First-principles data

## hexagonal CuSe7SiY3 [P63]
r2SCAN results
electric field gradient Vzz at Y: -5.01 ×10²¹ V/m²
quadrupole asymmetry parameter for yttrium: 0.69
electric field gradient Vzz at Cu: 8.00 ×10²¹ V/m²
quadrupole asymmetry parameter for copper: 0.00
absolute value of the nuclear quadrupole coupling constant of copper: 42.6 MHz
highest zero-field quadrupole resonance frequency of the Cu nuclei: 21.3 MHz

## tetragonal GePd4Sb3Sr2 [P-4m2]
r2SCAN results
imaginary part of the interband dielectric function at 0.5 eV: 63
imaginary part of the interband dielectric function at 0.75 eV: 39
imaginary part of the interband dielectric function at 1 eV: 26
imaginary part of the interband dielectric function at 1.25 eV: 21
imaginary part of the interband dielectric function at 1.5 eV: 14
imaginary part of the interband dielectric function at 2 eV: 7.8